Within PBEsol, at 300 K with vibrations, on the crystal relaxed again in that, β-Ga2O3 [C2/m] is found to have a conventional cell volume (Z = 4) of 213.2 Å³ and a volume per atom of 10.66 Å³. Within MACE-MPA-0+D3(BJ) (machine-learned potential), Cu₂InAlTeSe₃ [P1] is found to have a cell volume V of 193.6 Å³ and a number of formula units Z of 1. Within DFT (PBEsol), Al₂In₂P₂AsSb [P1] is found to have a conventional cell volume of 202.7 Å³ and a number of formula units Z of 1. α-anhydrous magnesium chloride [R3̄m] was studied in rVV10, where its volume of the unit cell (hexagonal axes, 9 atoms) equals 200.7 Å³. Y2HgO4 [C2/m] was studied in r2SCAN meta-GGA, where its unit cell volume equals 415.2 Å³ and its number of atoms in the cell equals 28. AuCuHgGeS₄ [I4̄] was studied in r2SCAN meta-GGA, where its unit cell volume (16 atoms) equals 339.9 Å³. Within DFT (PBE), the gallium aluminum oxide Ga₃AlO₆ [R3] is found to have a conventional cell volume (hexagonal axes) of 292.4 Å³ and a number of formula units Z of 3. the potassium lithium aluminum oxide KLi₄AlO₄ [P2₁/c] was studied in r2SCAN meta-GGA, where its unit cell volume equals 874.4 Å³ and its number of formula units Z equals 8.